First-principles data

Task: estimate the r2SCAN result for Zr2Zn2In (space group Cmmm, #65).
Answer: distance to the convex hull 0.0 meV/atom, atomisation energy per atom 3.76 eV atom⁻¹, DOS at the Fermi level 0.45 per eV per atom, bare electronic specific heat coefficient γ 5.25 mJ/(mol K²) and crystal density 7.53 g/cm³